formula; space group; functional; result
Sn₁₂Co₄Y; #204; r2SCAN; "states at the Fermi level per eV per atom of its element (Y 4d) 0.27; states at the Fermi level per eV per atom of its element (Co 3d) 0.98; states at the Fermi level per eV per atom of its element (Sn 5s) 0.052; states at the Fermi level per eV per atom of its element (Sn 5p) 0.32"
Ti5Sn3As; P63/mcm; r2SCAN; "states at the Fermi level per eV per atom of its element (Ti 3d) 0.81; states at the Fermi level per eV per atom of its element (Sn 5s) 0.004; states at the Fermi level per eV per atom of its element (Sn 5p) 0.064; states at the Fermi level per eV per atom of its element (As 4s) 0.005; states at the Fermi level per eV per atom of its element (As 4p) 0.11"
Mn₅LiBr₁₂; #12; r2SCAN+U+rVV10; "states at the Fermi level per eV per atom of its element (Mn 3d) 0.31; states at the Fermi level per eV per atom of its element (Br 4p) 0.44"
GaMg₁₄Si; #187; r2SCAN; "states at the Fermi level per eV per atom of its element (Ga 4s) 0.073; states at the Fermi level per eV per atom of its element (Ga 4p) 0.56; states at the Fermi level per eV per atom of its element (Si 3p) 0.66"